DFT results

Zr2TaFe (#99) / PBEsol+DMFT / electronic heat capacity coefficient γ 20.028 mJ/(mol K²)